Simulation summary

According to vdW-DF-cx, magnesium imide (MgNH) (P4/nmm) has a magnetic moment of 0.00 μB/formula unit.
According to r2SCAN+rVV10, CuHg2Cd8MoTe8Se4 (Cm) (remark: the magnetic order is undecided) has a magnetic moment of 3.00 μB/formula unit.
At the r2SCAN+U+rVV10 level, manganese(III) chloride (MnCl3) (C2/m) shows a magnetic moment of 0.00 μB/formula unit.
According to r2SCAN+rVV10, Li3TlTiSe4 (R3m) has a magnetic moment of 0.00 μB/formula unit.
At the PBE level, yttrium fluoride (YF3) (Pnma) shows a magnetic moment of 0.00 μB/formula unit.
At the r2SCAN level, Zr2PtSi2 (C2/m) shows a magnetic moment of 0.00 μB/formula unit.
According to r2SCAN, Mg3Pt4Ga (R3) has a magnetic moment of 0.00 μB/formula unit.
At the r2SCAN+rVV10 level, Si2Se (Cmcm) shows a magnetic moment of 0.00 μB/formula unit.
According to optB88-vdW+SOC, TiNb3S4Se4 (P3m1) (remark: another spin order may be lower) has a magnetic moment of 0.51 μB/formula unit.
At the r2SCAN level, MgHf2TiN4 (P4/mmm) shows a magnetic moment of 0.00 μB/formula unit.
At the r2SCAN+rVV10 level, Zr2Sn3Te2 (Cmcm) shows a magnetic moment of 0.00 μB/formula unit.
According to HSE06, ZnHfO3 (R3c) has a magnetic moment of 0.00 μB/formula unit.
At the r2SCAN level, silica (SiO2) (C2/m) shows a magnetic moment of 0.00 μB/formula unit.
According to r2SCAN, Mn2FeAsO6 (P21/c) has a magnetic moment of 5.0 μB/formula unit.
According to r2SCAN, cobalt aluminate spinel has a magnetic moment of 0.00 μB/formula unit.
According to r2SCAN, KZn4P3 (R-3m) has a magnetic moment of 0.00 μB/formula unit.
According to r2SCAN, Fe4GaAl3 (P4/mmm) has a magnetic moment of 0.00 μB/formula unit.
According to rMS-RPBEl, Fe3As2 (P-3m1) (remark: another spin order may be lower) has a magnetic moment of 0.93 μB/formula unit.
At the r2SCAN level, FeN (Fm-3m) shows a magnetic moment of 0.00 μB/formula unit.
According to r2SCAN, Ti6TlBi (Amm2) has a magnetic moment of 0.00 μB/formula unit.
According to LDA+SOC, MnNi2Al4 (R-3m) (remark: other calculations of this phase find no net moment) has a magnetic moment of 1.56 μB/formula unit.
According to r2SCAN+U, TiVO4 (C2/m) has a magnetic moment of 0.00 μB/formula unit.
According to r2SCAN+rVV10, Tl4TiO4 (I-4) has a magnetic moment of 0.00 μB/formula unit.
According to HSE06+D3, CdZn2Te3 (Cc) has a magnetic moment of 0.00 μB/formula unit.
At the r2SCAN level, La3NiSi3 (C2/m) shows a magnetic moment of 0.00 μB/formula unit.
At the PBEsol level, TaFe6Zn (P4/mmm) (remark: another spin order may be lower) shows a magnetic moment of 11.88 μB/formula unit.
At the r2SCAN level, Co4CuC4 (R3m) (remark: the magnetic order is undecided) shows a magnetic moment of 7.09 μB/formula unit.
According to r2SCANh, pyrochlore praseodymium zirconate (remark: 4f moments left out) has a magnetic moment of 0.00 μB/formula unit.
At the r2SCAN level, Pd3Ge2 (Cmcm) shows a magnetic moment of 0.00 μB/formula unit.
At the r2SCAN level, Hf3TaMo4C8 (P63/mmc) shows a magnetic moment of 0.00 μB/formula unit.
According to PBEsol, YMnS3 (Pm-3m) (remark: another spin order may be lower) has a magnetic moment of 3.63 μB/formula unit.
According to r2SCAN, YMg3N3 (Pnma) has a magnetic moment of 0.00 μB/formula unit.